Computed values

Q: What does r²SCAN give for KSi3As3 (space group Pbam)?
A: The cell volume is 715.7 Å³ and the number of atoms in the cell is 28.

Q: What does MACE-MPA-0 (machine-learned potential) give for RuAg2Cu3 (space group P3m1)?
A: The cell volume is 86.65 Å³, the number of atoms in the cell is 6 and the volume per atom is 14.44 Å³.

Task: estimate the HSEsol result for monoclinic CuZnGaS₃ (space group #8).
Answer: cell volume (24 atoms) 448.3 Å³

Task: estimate the r2SCAN+rVV10 result for monoclinic Li₂CeThTe₄ (space group #10).
Answer: cell volume (Z = 1) 239.1 Å³

Q: What does r2SCAN+rVV10 give for orthorhombic LiZrNSe (space group #59)?
A: The cell volume (8 atoms) is 137.9 Å³ and the volume per atom is 17.24 Å³.

Q: What does PET-OMat-S (machine-learned potential) give for rhombohedral SiC₄ (space group #160)?
A: The cell volume (hexagonal axes) is 228.0 Å³ and the number of atoms in the cell is 30.

Task: estimate the r2SCAN+rVV10 result for rhombohedral Pt₂Cu₃ (space group #166).
Answer: cell volume (hexagonal axes, 15 atoms) 196.6 Å³

Task: estimate the r²SCAN result for monoclinic CaY₃Bi₄ (space group #13).
Answer: cell volume 515.1 Å³, number of formula units Z 2 and volume per atom 32.19 Å³

Task: estimate the BEEF-vdW result for tetragonal LaOsGe₃ (space group #107).
Answer: cell volume 206.4 Å³ and number of atoms in the cell 10

Task: estimate the r²SCAN result for cubic Ga₇AlAs₈ (space group #216).
Answer: cell volume 1457 Å³, number of formula units Z 4 and volume per atom 22.77 Å³

Q: What does r2SCAN+rVV10 give for Cs2ReI6 (space group Fm-3m)?
A: The cell volume is 1480 Å³ and the number of atoms in the cell is 36.

Q: What does r²SCAN give for trigonal CSi₃O₈ (space group #156)?
A: The cell volume is 180.4 Å³, the number of atoms in the cell is 12 and the volume per atom is 15.04 Å³.